Simulation summary

Task: estimate the HSE06 result for F6 Hf1 Tl2 (Amm2, orthorhombic).
Answer: unit cell volume 328.9 Å³ and number of formula units Z 2